First-principles data

Task: estimate the r2SCAN meta-GGA result for ScRuAs (space group P-62m).
Answer: absorption cross section per unit volume of a small sphere in water from 400 to 700 nm 11 μm²/μm³ and absorption cross section per unit volume of a small sphere in water from 700 to 1350 nm 5.6 μm²/μm³

Q: What does r2SCAN meta-GGA give for Y2FeAgC (space group P4/mmm)?
A: The absorption cross section per unit volume of a small sphere in water from 400 to 700 nm is 18 μm²/μm³ and the absorption cross section per unit volume of a small sphere in water from 700 to 1350 nm is 9.2 μm²/μm³.

Task: estimate the r2SCAN+rVV10 result for PrAuSb2 (space group P4/nmm).
Answer: absorption cross section per unit volume of a small sphere in water from 400 to 700 nm 12 μm²/μm³ and absorption cross section per unit volume of a small sphere in water from 700 to 1350 nm 5.2 μm²/μm³

Task: estimate the r2SCAN meta-GGA result for SrAg2GaSn (space group Imm2).
Answer: absorption cross section per unit volume of a small sphere in water from 400 to 700 nm 16 μm²/μm³ and absorption cross section per unit volume of a small sphere in water from 700 to 1350 nm 6.4 μm²/μm³